Calculated properties

CsNbI6 (F-43m)
functional: r²SCAN+rVV10
unit-cell volume: 1471 Å³
number of atoms in the cell: 32

AlLaOPt (P4/nmm)
functional: DFT-PBEsol
unit cell volume (Z = 2): 150.1 Å³

BeF2 (P6222)
functional: DFT-PBEsol
unit cell volume (Z = 3): 110.6 Å³

W3SSe5 (Cm)
functional: r²SCAN+D3(BJ)
cell volume V: 363.2 Å³
number of formula units Z: 2

In2Lu (Cmmm)
functional: r²SCAN+rVV10
cell volume (12 atoms): 283.7 Å³

Al2CSc6 (Fm-3m)
functional: DFT (r2SCAN)
cell volume V (36 atoms): 718.2 Å³

Al2GaInPSb3 (Cm)
functional: PET-OMat-S (machine-learned potential)
unit cell volume: 464.7 Å³
number of formula units Z: 2

SrHfF6 (P-31c)
functional: hybrid DFT (HSE06)
conventional cell volume (16 atoms): 333.8 Å³

BiSnY2 (Cmcm)
functional: r²SCAN+rVV10
cell volume (Z = 4): 467.7 Å³

La2Mg16Zn (R3m)
functional: DFT (r2SCAN)
cell volume V (hexagonal axes, Z = 3): 1381 Å³

ZrTi3Si4 (Pm)
functional: PET-OMat-S (machine-learned potential)
volume of the unit cell (8 atoms): 125.6 Å³
volume per atom: 15.71 Å³

Au8Sc7VS16 (C2/m)
functional: r²SCANh
unit cell volume (64 atoms): 1430 Å³

In2MgSc3 (P4/mmm)
functional: PET-OMat-S (machine-learned potential)
volume of the conventional unit cell: 136.1 Å³
number of formula units Z: 1

GeO48Ti16Zn15 (R3)
functional: DFT (r2SCAN)
unit cell volume (hexagonal axes, 240 atoms): 2491 Å³

O9V4Zn2 (C2/c)
functional: r²SCAN+U+rVV10
unit cell volume: 607.8 Å³
number of atoms in the cell: 60

cubic double perovskite O6Pb2ScTa
functional: SevenNet-l3i5 (machine-learned potential)
volume of the unit cell: 552.4 Å³
number of atoms in the cell: 40
volume per atom: 13.81 Å³